Q: What does r2SCAN give for LaLuWO6 (P21)?
A: The mean atomic volume is 14.6 A^3/atom.